cubic Mg4Te3S (P-43m) was studied in PET-MAD-S 1.6 (machine-learned potential), where its unit cell volume equals 244.7 Å³ and its number of formula units Z equals 1.
tetragonal Nb2TaO3 (P4/mmm) was studied in DFT (r2SCAN), where its unit cell volume equals 74.88 Å³, its number of formula units Z equals 1 and its volume per atom equals 12.48 Å³.
Within GFN1-xTB (tight binding), cubic NiCu7 (Fm-3m) is found to have a unit cell volume of 436.1 Å³ and a number of atoms in the cell of 32.
cubic Mo2ZrHf (Fm-3m) was studied in DFT (r2SCAN), where its unit cell volume equals 293.1 Å³ and its number of atoms in the cell equals 16.
Within DFT (PBEsol), tetragonal SrGeN2 (I-42d) is found to have a unit cell volume of 226.5 Å³ and a number of formula units Z of 4.
Within r²SCAN+rVV10, Tl2WMoO8 (P3) is found to have a unit cell volume (12 atoms) of 205.2 Å³.
Within LDA+SOC, L12 Ir3U is found to have a unit cell volume (Z = 1) of 63.24 Å³.
triclinic Mg3CaAs2N6 (P1) was studied in DFT (r2SCAN), where its unit cell volume (12 atoms) equals 152.6 Å³.
Within DFT (r2SCAN), orthorhombic RuInO4 (Pnc2) is found to have a unit cell volume of 139.1 Å³ and a number of atoms in the cell of 12.
rhombohedral Pt2LiSe3 (R-3m) was studied in DFT (r2SCAN), where its unit cell volume (hexagonal axes, Z = 6) equals 799.9 Å³ and its volume per atom equals 22.22 Å³.
orthorhombic SnTi4CaGe2O12 (Pmmn) was studied in DFT (r2SCAN), where its unit cell volume (40 atoms) equals 540.0 Å³ and its volume per atom equals 13.50 Å³.
triclinic Bi3Cu (P-1) was studied in r²SCAN+rVV10, where its unit cell volume equals 936.0 Å³ and its number of formula units Z equals 8.
beta-TeO2 (Pbca) was studied in DFT (r2SCAN), where its unit cell volume equals 382.3 Å³, its number of atoms in the cell equals 24 and its volume per atom equals 15.93 Å³.
Within hybrid DFT (HSE06), monoclinic NbPbTl3O5 (Cm) is found to have a unit cell volume of 363.0 Å³ and a number of atoms in the cell of 20.
rock-salt LiCl was studied in PET-OMat-S (machine-learned potential), where its unit cell volume (Z = 4) equals 136.0 Å³.
Within r²SCAN+rVV10, tetragonal MnTi4 (I4/m) is found to have a unit cell volume (Z = 2) of 154.6 Å³ and a volume per atom of 15.46 Å³.
Within DFT (r2SCAN), rhombohedral Ga2MgGeO6 (R3) is found to have a unit cell volume (hexagonal axes) of 289.2 Å³, a number of formula units Z of 3 and a volume per atom of 9.640 Å³.
Mn3FeGe2 (Ibam) was studied in r²SCAN+rVV10, where its unit cell volume (24 atoms) equals 344.4 Å³.
Within DFT (r2SCAN), hexagonal Ru3Tc (P63/mmc) is found to have a unit cell volume of 109.1 Å³, a number of atoms in the cell of 8 and a volume per atom of 13.64 Å³.
triclinic Rb2SeSO5 (P1) was studied in MACE-MPA-0 (machine-learned potential), where its unit cell volume equals 206.7 Å³ and its number of atoms in the cell equals 9.
Within DFT (PBEsol), trigonal MoSbF6 (P-3) (remark: not the ground state) is found to have a unit cell volume of 390.9 Å³, a number of atoms in the cell of 24 and a volume per atom of 16.29 Å³.
Within hybrid DFT (HSE06), CsScBr4 (P21/c) is found to have a unit cell volume (24 atoms) of 968.4 Å³.
β-HgS (F-43m) was studied in DFT (LDA), where its unit cell volume equals 198.3 Å³ and its number of formula units Z equals 4.
monoclinic Ni2MgSe4 (C2/m) was studied in r²SCAN+rVV10, where its unit cell volume equals 269.1 Å³ and its number of formula units Z equals 2.
orthorhombic Hf3B4 (Immm) was studied in PET-OMat-S (machine-learned potential), where its unit cell volume (Z = 2) equals 163.0 Å³.
Within DFT (PBEsol), monoclinic SnMg2SiN4 (Pm) is found to have a unit cell volume (8 atoms) of 98.50 Å³ and a volume per atom of 12.31 Å³.
Hf3PdH2 (Pmmm) was studied in DFT (r2SCAN), where its unit cell volume equals 85.44 Å³ and its number of formula units Z equals 1.
monoclinic Cu2PbO2 (C2/c) was studied in LAK, where its unit cell volume equals 329.8 Å³ and its number of formula units Z equals 4.
monoclinic Mn3SrO4 (Cm) was studied in r²SCAN+U, where its unit cell volume equals 2192 Å³ and its number of atoms in the cell equals 160.
hexagonal In2SeS (P-6m2) was studied in PBE+D3, where its unit cell volume equals 230.1 Å³ and its number of formula units Z equals 2.
Within DFT (PBEsol), MgCdTe2 (Cm) is found to have a unit cell volume (32 atoms) of 1082 Å³.
cubic Ni8Mn7TiAs8 (F-43m) was studied in DFT (r2SCAN), where its unit cell volume (Z = 4) equals 1420 Å³.